## AgSbSe (#62)
PET-MAD-S 1.6 (machine-learned potential) results
average κL at 300 K: 0.443 W/(m·K)
directionally averaged lattice thermal conductivity at 300 K without isotope scattering: 0.443 W/(m·K)

## ScCoRhSn (#216)
r2SCAN+SOC results
MCA constant: -0.38 MJ/m³
magnetic anisotropy energy (MAE): -0.15 meV per magnetic atom